First-principles data

HSE06+D3 predicts that bismuth orthotantalate (BiTaO₄) in No. 88 has a cell volume of 311.0 Å³ and a number of formula units Z of 4.